DFT results

Calculations on Be5Os2La2I (P-3m1) with r²SCAN+rVV10 yield a unit cell volume (Z = 1) of 179.5 Å³. With r²SCAN+rVV10, we obtain for W2ZrO7 (P-1) a unit cell volume of 473.6 Å³, a number of formula units Z of 4 and a volume per atom of 11.84 Å³. Calculations on InAgSe2 (R-3m) with PET-MAD-S 1.6 (machine-learned potential) yield a unit cell volume (hexagonal axes) of 269.5 Å³, a number of atoms in the cell of 12 and a volume per atom of 22.46 Å³. Calculations on Sn2ZnMgP3Sb (P1) with DFT (LDA) yield a unit cell volume of 198.6 Å³ and a number of formula units Z of 1. Calculations on Pa4Cu2O11 (C2/c) with DFT-HSE06 yield a unit cell volume (68 atoms) of 1075 Å³. Calculations on ordered GaTe0.5Se0.5 (R3m) with PET-OMAD-S+D3(BJ) (machine-learned potential) yield a unit cell volume (hexagonal axes, 12 atoms) of 303.4 Å³ and a volume per atom of 25.29 Å³. With DFT-r2SCAN, we obtain for CaHoNi2As2 (P63/mmc) a unit cell volume (Z = 2) of 222.5 Å³. Calculations on WB2 (R-3m) with optB86b-vdW yield a unit cell volume (hexagonal axes) of 86.13 Å³ and a number of formula units Z of 3. Calculations on MnLiAs (P4/nmm) with PET-OMat-S (machine-learned potential) (remark: not the ground state) yield a unit cell volume of 84.94 Å³ and a number of formula units Z of 2. Calculations on CuCSeO3F3 (R-3) with r²SCAN+rVV10 yield a unit cell volume (hexagonal axes, 54 atoms) of 728.5 Å³. Calculations on Rb3RhH6 (Fm-3m) with HSEsol yield a unit cell volume (40 atoms) of 636.3 Å³. With DFT-PBEsol, we obtain for perovskite KMgF3 (Pm-3m) a unit cell volume of 63.26 Å³ and a number of formula units Z of 1. Calculations on Sc4Sb3Se (Pmm2) with r²SCAN-L yield a unit cell volume of 197.2 Å³ and a number of atoms in the cell of 8. Calculations on NbMoCSi (R3m) with DFT-PBEsol yield a unit cell volume (hexagonal axes) of 160.2 Å³ and a number of formula units Z of 3. Calculations on Au3Zn (Pm-3m) with DFT-HSE06 yield a unit cell volume of 67.13 Å³, a number of atoms in the cell of 4 and a volume per atom of 16.78 Å³. Calculations on PtMn2N (P6_3/mmc) with DFT-r2SCAN yield a unit cell volume of 96.48 Å³, a number of formula units Z of 2 and a volume per atom of 12.06 Å³. Calculations on ZnFe5B2 (I4/mcm) with DFT-r2SCAN yield a unit cell volume (Z = 4) of 324.5 Å³. Calculations on SiAs2 (I-4) with r²SCAN+rVV10 yield a unit cell volume (42 atoms) of 925.3 Å³. With r²SCAN+rVV10, we obtain for Al3Sc4N7 (R3m) a unit cell volume (hexagonal axes) of 419.7 Å³, a number of formula units Z of 3 and a volume per atom of 9.994 Å³. Calculations on Hg4Pb2SSe5 (P3m1) with PET-MAD-S 1.6+D3(BJ) (machine-learned potential) yield a unit cell volume of 378.3 Å³ and a number of atoms in the cell of 12. With DFT-r2SCAN, we obtain for HfBaSe3 (Cmcm) a unit cell volume (Z = 4) of 593.5 Å³. With PET-OMat-S (machine-learned potential), we obtain for Zn8S3Se3Te2 (P3m1) a unit cell volume of 380.0 Å³, a number of formula units Z of 1 and a volume per atom of 23.75 Å³. Calculations on TlSc2P3 (P-6m2) with DFT-PBEsol yield a unit cell volume of 119.4 Å³ and a number of formula units Z of 1. Calculations on Cd2EuP2 (P-3m1) with DFT-PBEsol yield a unit cell volume (5 atoms) of 110.1 Å³. With SevenNet-0 (machine-learned potential), we obtain for Ag2Ir2Ca3SrN2 (Fmmm) a unit cell volume of 841.9 Å³ and a number of formula units Z of 4. With DFT-r2SCAN, we obtain for CuAg7 (Fm-3m) a unit cell volume of 532.7 Å³ and a number of atoms in the cell of 32. With PET-OMat-S (machine-learned potential), we obtain for Ga4Cr (Immm) (remark: not the ground state) a unit cell volume of 182.3 Å³ and a number of atoms in the cell of 10. Calculations on In5Ag (P4/mmm) with r²SCAN+rVV10 yield a unit cell volume (Z = 1) of 142.8 Å³ and a volume per atom of 23.79 Å³. With DFT-r2SCAN, we obtain for K2ReCl2F4 (C2/m) a unit cell volume (18 atoms) of 348.8 Å³ and a volume per atom of 19.38 Å³. Calculations on Ga8Mo2W (C2/m) with DFT-r2SCAN yield a unit cell volume of 330.7 Å³ and a number of formula units Z of 2. With DFT (LDA), we obtain for NbRbCs2Se3Te (Cm) a unit cell volume (16 atoms) of 581.0 Å³. With DFT (LDA), we obtain for Pt3O8 (R-3) a unit cell volume (hexagonal axes) of 336.1 Å³ and a number of atoms in the cell of 33.